edgarbaileyite (Hg6Si2O7), (0 1 0) facet by r²SCAN+rVV10 => surface energy per unit area 0.59 J/m²
tetragonal Sn4Au (I4_1/a), (1 0 3) facet, AuSn-terminated, with Sn beneath by r2SCAN => surface energy per unit area 0.42 J/m²
cubic NiB4O7 (F-43m), (1 0 0) facet by r²SCAN+U => surface energy per unit area 0.94 J/m²
trigonal UIn2O6 (P321), (11-20) facet by r2SCAN => surface energy per unit area 1.10 J/m²